Simulation summary

Formula  Space group  Functional  Volume of the conventional unit cell (14 atoms) [Å³]
Pd2AuIn4  C2/m  MACE-MPA-0 (machine-learned potential)  315.3